monoclinic Zr4SiTe5 (space group C2/m) by r2SCAN+rVV10 => permittivity at 633 nm (ε1) 3.6, permittivity at 633 nm (ε2) 14
monoclinic Au2IrMg8 (20-1) surface (space group C2/m), terminated by Mg over Au by r2SCAN => work function 3.42 eV